| Compound | Symmetry | Theory | Volume [Å^3/atom] |
|---|---|---|---|
| IrC$_3$O$_3$Cl | No. 28 | rev-vdW-DF2 | 17 |
| Gd2NCl3 | Pbcn | r2SCAN | 23 |
| BaSrPt | No. 129 | PBEsol | 33 |
| Sb$_2$Se$_2$BrCl | No. 156 | r2SCAN+rVV10 | 29 |
| Zr$_6$ZnGa | No. 123 | r2SCAN | 20 |
| MgBeTe$_2$ | No. 31 | r2SCAN+rVV10 | 27 |
| W$_2$Co$_3$Pt$_4$ | No. 12 | r2SCAN | 14 |
| VWB$_2$ | No. 38 | PBEsol | 10 |